Calculated properties

| Formula | Symmetry | Method | Result |
|---|---|---|---|
| Sn2TeSe6 | C2/m | r2SCAN+rVV10 | hole mass (along b) 0.39 m_e; hole mass (at 15° from the normal to the ab plane) 0.43 m_e; hole mass (at 15° from a) 1.7 m_e |
| KCu(CO3)F | Pmc2_1 | r2SCAN | hole mass (along b) 1.3 m_e; hole mass (along c) 2.5 m_e; hole mass (along a) 2.9 m_e |
| K3Mo2Br9 | P63/m | r2SCAN+U+rVV10 | hole mass (in the ab plane) 3.7 m_e |
| Sr2CoMoO6 | C2/m | r2SCAN+U | hole mass (at 13° from a) 3.5 m_e; hole mass (along b) 7.5 m_e; hole mass (at 13° from the normal to the ab plane) 9.5 m_e |
| Nb2CoIrGe2 | Pm | r2SCAN | hole mass (along b) 0.96 m_e; hole mass (along a) 0.98 m_e; hole mass (normal to the ab plane) 2.2 m_e |
| Tl3LaY2Te6 | C2/m | r2SCAN+rVV10 | hole mass (normal to the ab plane) 0.19 m_e; hole mass (along b) 0.29 m_e; hole mass (along a) 0.29 m_e |
| Y2GeCl2 | P-3m1 | r2SCAN+rVV10 | hole mass (in the ab plane) 0.69 m_e; hole mass (along c) 19 m_e |
| C16H12N2OS | P-1 | r2SCAN+rVV10 | hole mass (at 3° from b) 10 m_e; hole mass (at 16° from [10−1]) 13 m_e |
| Fr2ZnS2 | Ibam | r2SCAN+rVV10 | hole mass (along c) 1.8 m_e; hole mass (along a) 2.7 m_e; hole mass (along b) 11 m_e |
| Rb3YAc2S6 | C2/m | r2SCAN+rVV10 | hole mass (at 2° from a) 1.6 m_e; hole mass (along b) 1.8 m_e; hole mass (at 2° from the normal to the ab plane) 4.9 m_e |
| InGa2PaCl8 | P2/m | r2SCAN+rVV10 | hole mass (at 7° from the normal to the bc plane) 3.8 m_e; hole mass (along b) 5.9 m_e; hole mass (at 7° from c) 15 m_e |
| LaCr2CmO6 | Pmc2_1 | r2SCAN+U | hole mass (along a) 5.0 m_e; hole mass (along b) 5.1 m_e; hole mass (along c) 5.4 m_e |